Calculated properties

Formula; Space group; Theory; Result
lanthanum niobate (22-1) (C2/c)/indium monoselenide (0001) (R3m); -; r2SCAN+rVV10; "work of separation 0.42 J m-2; shortest interfacial contact distance 2.28 Å; interface dipole -0.20 eV"
MgHfZn4; P6/mmm, no. 191; DFT-r2SCAN; ⟨ε_2^inter⟩ (800–2500 nm) 13